We ran DFT (r2SCAN) on Y2C on c-BN(110) and found that its interface energy is 2.16 J/m².